HSE06 run on In2Si2S3O3 [P1] finished: calculated lowest direct bandgap = 2.840 eV
PBEsol run on β-Ga2O3 [C2/m, No. 12] finished: calculated lowest direct bandgap = 2.231 eV; vs expt.: smallest direct gap = 4.9 eV (β, ARPES)
HSE06 run on KNaZn2P2 [P-3m1] finished: calculated lowest direct bandgap = 1.846 eV
PBEsol run on MgScAlHfO6 [R3] finished: calculated lowest direct bandgap = 4.644 eV